First-principles data

Within HSE06+D3(BJ), KSnFI2 [P2_1/m, No. 11] (-1.5% biaxial strain in the (001) plane) is found to have a calculated energy band gap of 3.35 eV.

A dilute Al solute in Ti3SiN [Cmcm] was studied in DFT-r2SCAN (remark: it replaces Si), where its ΔH_sol at saturation equals 0.12 eV and its ΔV equals 3.2 Å³ per solute atom.

Na4CdP2 [Cc, No. 9] was studied in DFT-r2SCAN, where its magnetization M equals 0.00 Bohr magnetons per atom.

Within RPBE, the (11-22) surface of Nb2Ni3Si [P63/mmc] is found to have a RPBE adsorption energy of CO of -1.88 eV.

C9H21P [P-1, No. 2] was studied in r²SCAN+rVV10, where its mean Bader charge on carbon atoms equals -0.18 e, its mean Bader charge on hydrogen atoms equals 0.00 e and its mean Bader charge on phosphorus atoms equals 1.54 e.

Within DFT-HSE06, the point defect P_S in sulvanite-type copper tantalum sulfide (remark: further charges may be stable) is found to have a (1−/0) level relative to the valence band maximum of 0.91 eV and a (1−/0) level's depth below the conduction band minimum of 2.01 eV.

Ba2Sr4Bi3O2 [I4/mmm, No. 139] was studied in r²SCAN+rVV10, where its N_5d(E_F) of Ba in states/(eV·Ba atom) equals 0.22, its N_4d(E_F) of Sr in states/(eV·Sr atom) equals 0.16, its N_6s(E_F) of Bi in states/(eV·Bi atom) equals 0.002, its N_6p(E_F) of Bi in states/(eV·Bi atom) equals 1.31 and its N_2p(E_F) of O in states/(eV·O atom) equals 0.074.

Within r²SCAN+rVV10, cadmium monosulfide (CdS) [R3m, No. 160] is found to have an average phonon frequency of the Cd atoms of 100 cm⁻¹ and an average phonon frequency of the S atoms of 249 cm⁻¹.

Within DFT-r2SCAN, TiRuRhSb [I-4m2, No. 119] is found to have an unsigned quadrupole coupling constant (QCC) of Ru of 24.7 MHz, a highest zero-field quadrupole resonance frequency of the Ru nuclei of 7.40 MHz, a Rh-site V_zz of -1.71 ×10²¹ V/m², a Rh-site field-gradient asymmetry parameter of 0.00, a Sb-site V_zz of 3.16 ×10²¹ V/m² and a Sb-site field-gradient asymmetry parameter of 0.00.

Within DFT-HSE06, the point defect As_Ge in high-temperature germanium(IV) selenide (site 4e at 0.16 0.5 0.3) is found to have a ZPL energy for electron capture by the +1 charge state of 1.33 eV, a Franck-Condon shift d_FC for capture of an electron by a center of charge +1 of 0.61 eV, a mean phonon energy E_ph for capture of an electron by the +1 charge state of 23 meV, a lower-bound estimate of the Huang–Rhys parameter S for electron trapping in charge state +1 of 26.2, a classical barrier for nonradiative electron capture in the +1 charge state of 0.21 eV and an emission maximum assuming radiative electron capture by a center of charge +1 of 0.72 eV.

Within r²SCAN+rVV10, CsYCdBr6 [P312, No. 149] is found to have a m_h (∥ ab) of 5.1 m₀ and a hole eff. mass (c direction) of 26 m₀.

Within r²SCAN+rVV10 and r²SCAN, Ca3BiP [Pnma] is found to have a mean polar LO phonon energy of 22 meV.